r2SCAN gives InAuMg6 [P4/mmm, tetragonal] a total DOS at the Fermi energy calculated with SOC of 0.33 per eV per atom. HSE06 + spin-orbit coupling gives holes in lonsdaleite Si a thermopower S with 1e+18 carriers/cm³ at 300 K of 422 μV K⁻¹, a thermopower S with 1e+19 carriers/cm³ at 300 K of 237 μV K⁻¹ and a thermopower S with 1e+20 carriers/cm³ at 300 K of 89 μV K⁻¹. r2SCAN gives SmRu2 [Fd-3m] an absorption cross section per unit volume of a small sphere in water from 400 to 700 nm of 11 μm²/μm³ and an absorption cross section per unit volume of a small sphere in water from 700 to 1350 nm of 2.4 μm²/μm³. r2SCAN with HSE06 band edges predicts that C on O's site in Ca3WO6 [R-3] (site 18f at 0.03 0.19 0.4, in the growth that favours it most) (remark: further charges may be stable) has an energy of defect formation with the Fermi level at the gap centre of 3.42 eV.